First-principles data

Al6PAs3Sb2 in No. 25 by MACE-MPA-0+D3(BJ) (machine-learned potential) → volume of the conventional unit cell (Z = 1) 288.7 Å³
Sr2Mg3As2O2 in I4/mmm by PBEsol → volume of the conventional unit cell (Z = 2) 332.3 Å³, volume per atom 18.46 Å³
BaZnO2 in No. 152 by r²SCAN → volume of the conventional unit cell 201.5 Å³, number of formula units Z 3, volume per atom 16.79 Å³
In2GaAlO6 in No. 187 by PBEsol+D3 → volume of the conventional unit cell (10 atoms) 113.1 Å³